| Crystal | Space group | System | Method | Remark | Result |
|---|---|---|---|---|---|
| KNaRuBr$_{6}$ | No. 149 | - | r²SCAN+rVV10 | - | electron density-of-states effective mass 7.9 m_0; effective density of states in the conduction band at room temperature 5.5e+20 cm^-3; energy of the next same-spin conduction band above the lowest conduction band 0.00 eV; m$_{h}$* 5.1 m_0; hole density-of-states effective mass 3.8 m_0; VB effective density of states at room temperature 1.9e+20 cm^-3 |
| La$_{2}$NHTe | No. 119 | 300 K | DFT-r2SCAN | - | cubic anharmonic force as a percentage of the harmonic force at classical thermal displacements 16; four-phonon percentage of the total scattering rate of heat-carrying phonons 9; percentage contribution of tunneling to thermal conductivity 1 |
| Mg4GeSi | P4/mmm | - | r²SCAN + spin-orbit coupling | The undoped crystal's own electrons and holes change the coefficient by 10 μV/K or more up to 10¹⁹ per cm³ at 600 K and up to 10²⁰ at 900 K, and the second set's often at heavier doping and lower temperature too. Those values hang on the gap, and on giving electrons and holes the same relaxation time. r2SCAN usually makes a gap too narrow. HSE06 gives these bands a gap of 0.39 eV | intrinsic σ/τ at room temperature 0.0055 ×10¹⁸ per Ω m s; intrinsic σ/τ at 600 K 0.31 ×10¹⁸ per Ω m s; intrinsic σ/τ at 900 K 1.6 ×10¹⁸ per Ω m s |
| Rb$_{2}$NaGeBr$_{5}$ | No. 36 | - | r²SCAN+rVV10 | - | electron density-of-states effective mass 2.8 m_0; effective density of states in the conduction band at room temperature 1.2e+20 cm^-3; splitting between the lowest and second-lowest conduction bands 0.45 eV; m$_{h}$* 0.92 m_0; hole density-of-states effective mass 1.9 m_0; VB effective density of states at room temperature 6.7e+19 cm^-3 |